Computed values

formula & space group & system & functional & average phonon thermal conductivity at room temperature from Boltzmann transport with an ML potential [W/m-K] & largest principal value of the lattice thermal conductivity tensor at room temperature (machine learning interatomic potential, phonon BTE) [W/m-K] & lowest principal lattice thermal conductivity (LTC) at room temperature from a phonon BTE calculation with a machine learning potential (MLP) [W/m-K] & κ$_{L}$,max/κ$_{L}$,min at room temperature (MLIP, BTE) & average isotopically pure lattice thermal conductivity at room temperature (BTE, machine-learning potential) [W/m-K] & mean frequency-normalised phonon linewidth at room temperature from MLIP-based Boltzmann transport [%] \\
\hline
HfAs2Se2 & P-3m1 & temperature: 300 & Boltzmann equation in PET-MAD, on a structure that the potential relaxed and DFT didn't & 10.96 & 16.24 & 0.40 & 40.79 & 11.01 & 1.8 \\